DFT results

VMoO<sub>5</sub> [Cm, No. 8] | r²SCAN+U | mean Bader basin volume (V): 7.3 Å³ | mean Bader basin volume (Mo): 8.9 Å³ | mean Bader basin volume (O): 13.7 Å³
SrBi<sub>2</sub>InO<sub>6</sub> [R3, No. 146] | DFT-r2SCAN | mean Bader basin volume (Sr): 17.0 Å³ | mean Bader basin volume (Bi): 17.6 Å³ | mean Bader basin volume (In): 12.7 Å³ | mean Bader basin volume (O): 15.0 Å³
GdOAt [P4/nmm] | r²SCAN+rVV10 | mean Bader basin volume (Gd): 16.1 Å³ | mean Bader basin volume (O): 12.9 Å³ | mean Bader basin volume (At): 47.0 Å³
CuCdCl<sub>4</sub>·4H<sub>2</sub>O [P-1, No. 2] | r²SCAN+U+rVV10 | mean Bader basin volume (Cu): 10.4 Å³ | mean Bader basin volume (Cd): 15.8 Å³ | mean Bader basin volume (O): 16.5 Å³ | mean Bader basin volume (H): 1.8 Å³ | mean Bader basin volume (Cl): 28.4 Å³
Sr<sub>4</sub>Pt<sub>3</sub>Ge [Pmm2, No. 25] | DFT-r2SCAN | mean Bader basin volume (Sr): 20.7 Å³ | mean Bader basin volume (Pt): 35.7 Å³ | mean Bader basin volume (Ge): 31.6 Å³
Sc<sub>4</sub>Pt<sub>2</sub>Zn<sub>5</sub> [P2/m, No. 10] | DFT-r2SCAN | mean Bader basin volume (Sc): 11.7 Å³ | mean Bader basin volume (Pt): 24.1 Å³ | mean Bader basin volume (Zn): 20.9 Å³
Ba5GaI5 [C2/m] | r²SCAN+rVV10 | mean Bader basin volume (Ba): 32.0 Å³ | mean Bader basin volume (Ga): 58.4 Å³ | mean Bader basin volume (I): 57.2 Å³
Y<sub>3</sub>Mg<sub>2</sub>Au<sub>3</sub>Sn [Amm2, No. 38] | DFT-r2SCAN | mean Bader basin volume (Y): 16.7 Å³ | mean Bader basin volume (Mg): 7.2 Å³ | mean Bader basin volume (Au): 37.1 Å³ | mean Bader basin volume (Sn): 28.5 Å³
SrLa<sub>2</sub>Ag<sub>2</sub> [Cmcm, No. 63] | DFT-r2SCAN | mean Bader basin volume (Sr): 22.1 Å³ | mean Bader basin volume (La): 31.2 Å³ | mean Bader basin volume (Ag): 34.3 Å³
Tl<sub>3</sub>PaPu<sub>2</sub>Se<sub>6</sub> [C2/m, No. 12] | r²SCAN+rVV10 | mean Bader basin volume (Tl): 31.4 Å³ | mean Bader basin volume (Pa): 21.8 Å³ | mean Bader basin volume (Pu): 22.5 Å³ | mean Bader basin volume (Se): 33.2 Å³
HfTiInC [P6<sub>3</sub>mc, No. 186] | DFT-r2SCAN | mean Bader basin volume (Hf): 14.1 Å³ | mean Bader basin volume (Ti): 10.4 Å³ | mean Bader basin volume (In): 26.8 Å³ | mean Bader basin volume (C): 14.0 Å³
C<sub>11</sub>H<sub>20</sub>N<sub>2</sub>O<sub>4</sub> [P-1, No. 2] | r²SCAN+rVV10 | mean Bader basin volume (C): 6.8 Å³ | mean Bader basin volume (H): 5.8 Å³ | mean Bader basin volume (O): 14.3 Å³ | mean Bader basin volume (N): 10.0 Å³
body-centered cubic As | DFT-r2SCAN | mean Bader basin volume (As): 18.8 Å³
Mg4AgGa [C2/m] | DFT-r2SCAN | mean Bader basin volume (Mg): 12.3 Å³ | mean Bader basin volume (Ag): 35.1 Å³ | mean Bader basin volume (Ga): 34.3 Å³
Ca<sub>2</sub>RhAg<sub>3</sub> [R-3m, No. 166] | DFT-r2SCAN | mean Bader basin volume (Ca): 14.6 Å³ | mean Bader basin volume (Rh): 25.6 Å³ | mean Bader basin volume (Ag): 22.6 Å³
Y<sub>2</sub>Pd<sub>4</sub>Pt<sub>2</sub>B [I4/mmm, No. 139] | DFT-r2SCAN | mean Bader basin volume (Y): 13.3 Å³ | mean Bader basin volume (Pd): 17.8 Å³ | mean Bader basin volume (Pt): 20.9 Å³ | mean Bader basin volume (B): 6.2 Å³
K<sub>2</sub>GeTe<sub>5</sub> [I4/mcm, No. 140] | r²SCAN+rVV10 | mean Bader basin volume (K): 21.6 Å³ | mean Bader basin volume (Ge): 19.5 Å³ | mean Bader basin volume (Te): 40.9 Å³
TaCo<sub>4</sub>Zn [F-43m, No. 216] | DFT-r2SCAN | mean Bader basin volume (Ta): 14.2 Å³ | mean Bader basin volume (Co): 11.8 Å³ | mean Bader basin volume (Zn): 12.1 Å³
Li<sub>4</sub>InBr<sub>5</sub> [P3m1, No. 156] | r²SCAN+rVV10 | mean Bader basin volume (Li): 3.8 Å³ | mean Bader basin volume (In): 36.2 Å³ | mean Bader basin volume (Br): 44.2 Å³
TlCuMnCl<sub>5</sub> [C2/c, No. 15] | r²SCAN+U+rVV10 | mean Bader basin volume (Tl): 30.0 Å³ | mean Bader basin volume (Cu): 13.7 Å³ | mean Bader basin volume (Mn): 11.1 Å³ | mean Bader basin volume (Cl): 28.9 Å³
AcScGa<sub>2</sub>O<sub>6</sub> [R-3, No. 148] | DFT-r2SCAN | mean Bader basin volume (Sc): 8.3 Å³ | mean Bader basin volume (Ga): 7.4 Å³ | mean Bader basin volume (Ac): 24.9 Å³ | mean Bader basin volume (O): 15.3 Å³
CaNi<sub>2</sub>Cu<sub>4</sub> [I4/mmm, No. 139] | DFT-r2SCAN | mean Bader basin volume (Ca): 11.7 Å³ | mean Bader basin volume (Ni): 13.1 Å³ | mean Bader basin volume (Cu): 13.8 Å³
RhZn<sub>6</sub> [Cmmm, No. 65] | DFT-r2SCAN | mean Bader basin volume (Rh): 18.2 Å³ | mean Bader basin volume (Zn): 14.2 Å³
BiPaS4 [P2/m] | r²SCAN+rVV10 | mean Bader basin volume (Bi): 22.4 Å³ | mean Bader basin volume (Pa): 19.0 Å³ | mean Bader basin volume (S): 30.6 Å³